A dilute Y solute on Mn's site in AlB2-type MnB2 (P6/mmm) was studied in r2SCAN, where its solution energy E_sol at solute saturation equals 3.48 eV and its volume change of the host lattice equals 13.7 Å³ per solute atom.
An isolated Si impurity in beta-MoB₂ was studied in r2SCAN (remark: it replaces B), where its solution energy E_sol at solute saturation equals 1.15 eV and its volume change of the host lattice equals 7.1 Å³ per solute atom.